First-principles data

With PBE, we obtain for O5TiW [#38] a unit-cell volume (14 atoms) of 186.1 Å³ and a volume per atom of 13.29 Å³. Calculations on Hg4SSe2Te [#8] with PBE yield a conventional cell volume of 501.2 Å³ and a number of formula units Z of 2. Calculations on matlockite (lead chlorofluoride) with HSE06 yield a volume of the conventional unit cell of 124.2 Å³ and a number of atoms in the cell of 6. With AM05, we obtain for Si2TaTi2 [#127] a volume of the conventional unit cell of 149.7 Å³ and a number of formula units Z of 2.